First-principles data

strained cells' levels (r²SCAN, without spin-orbit coupling) gives Mg6Se5S in C2/m a deformation potential constant for holes of 2.8 eV.
strained cells' levels (r²SCAN, without spin-orbit coupling) gives Zn$_{3}$TeSe$_{2}$ in Cc a deformation potential constant for holes of 2.0 eV.
strained cells' levels (r²SCAN, without spin-orbit coupling) predicts that antiperovskite Ca$_{3}$SbN (temperature: 600, bands: hse06, carriers: holes, doping: 19) has a deformation potential constant for holes of 2.3 eV.